DFT results

scheelite-type LuVO4 [I41/a], V vacancy
functional: r²SCAN with HSE06 band edges
remark: further charges may be stable
double donor level (2+/1+) below Ec: 2.63 eV
donor level (1+/0) above Ev: 2.14 eV
donor level (1+/0) below Ec: 2.04 eV
acceptor level (0/1−) above Ev: 2.48 eV
acceptor level (0/1−) below Ec: 1.69 eV

luzonite-type In0.25Ga0.75N, iron atom occupying a gallium lattice site
functional: r²SCAN with HSE06 band edges
double donor level (2+/1+) below Ec: 2.02 eV
donor level (1+/0) above Ev: 0.60 eV
donor level (1+/0) below Ec: 1.54 eV

ordered Cd0.75Zn0.25O [No. 31], lithium atom occupying a cadmium lattice site, site 4b at 0.25 0.33 0.5
functional: r²SCAN with HSE06 band edges
donor level (1+/0) below Ec: 1.23 eV
acceptor level (0/1−) above Ev: 0.18 eV
acceptor level (0/1−) below Ec: 1.12 eV

B2O3-II, sulfur atom occupying an oxygen lattice site, site 4a at 0 0.25 0.93
functional: DD-RSH-CAM
double donor level (2+/1+) below Ec: 12.27 eV
donor level (1+/0) above Ev: 3.70 eV
donor level (1+/0) below Ec: 9.27 eV
transition level (0/2−) above Ev: 9.21 eV
transition level (0/2−) below Ec: 3.75 eV

alpha-Al2O3 [No. 167], lithium interstitial defect
functional: r²SCAN with HSE06 band edges
donor level (1+/0) below Ec: 0.05 eV

CaZrV2O8 [I-4m2], V on Zr's site
functional: DD-RSH-CAM
donor level (1+/0) below Ec: 4.66 eV
acceptor level (0/1−) below Ec: 3.02 eV

Sr2YTaO6 [No. 14], yttrium vacancy
functional: hybrid DFT (HSE06)
triple donor level (3+/2+) below Ec: 4.33 eV
double donor level (2+/1+) below Ec: 4.14 eV

BaV2TeO8 [No. 14], antisite vanadium on the tellurium sublattice
functional: DD-RSH-CAM
donor level (1+/0) below Ec: 4.36 eV
acceptor level (0/1−) above Ev: 2.69 eV
acceptor level (0/1−) below Ec: 2.56 eV

BaGeOF4 [No. 57], oxygen interstitial
functional: r²SCAN with HSE06 band edges
double donor level (2+/1+) below Ec: 6.18 eV
donor level (1+/0) above Ev: 1.30 eV
donor level (1+/0) below Ec: 4.98 eV
transition level (0/2−) above Ev: 3.48 eV
transition level (0/2−) below Ec: 2.80 eV

BaZnAsF [No. 129], antisite arsenic on the fluorine sublattice
functional: r²SCAN with HSE06 band edges
donor level (1+/0) below Ec: 0.80 eV

Sr3BN3 [No. 123], sulfur atom occupying a nitrogen lattice site, site 1c at 0.5 0.5 0
functional: hybrid DFT (HSE06)
donor level (1+/0) below Ec: 0.01 eV

columbite-type MgV2O6 [Pbcn], Si on V's site
functional: r²SCAN with HSE06 band edges
remark: further charges may be stable
transition level (2+/0) below Ec: 2.82 eV
acceptor level (0/1−) above Ev: 1.38 eV
acceptor level (0/1−) below Ec: 2.18 eV